Simulation summary

formula; space group; case; method; result
Zn2SeS; R3m, No. 160; at T = 600 K; r2SCAN; "a-axis lattice thermal conductivity 7.8 W/m-K; lattice thermal conductivity along the b axis 7.8 W/m-K; c-axis phonon thermal conductivity k_ph 7.5 W/m-K"
Rh3Ir2Pd; P4/mmm, No. 123; -; r2SCAN; worst-axis ρ_0λ 6.72 ×10⁻¹⁶ Ω m²
Mg2CdZn3Te6; P3m1; +2.4% biaxial strain in the (0001) plane, other dimensions held; ωB97X; calculated lowest direct bandgap 5.908 eV
RbMgAuSe2; Cmme, No. 67; -; r2SCAN+rVV10; K_0 25 GPa